Computed values

Formula & Theory & Shortest film–substrate distance [angstrom] & Potential step due to the interface dipole [eV] \\
\hline
Fm-3m TiN(100) on Fm-3m Na2S(110), fit 2 & r2SCAN+rVV10 & 2.65 & 0.395 \\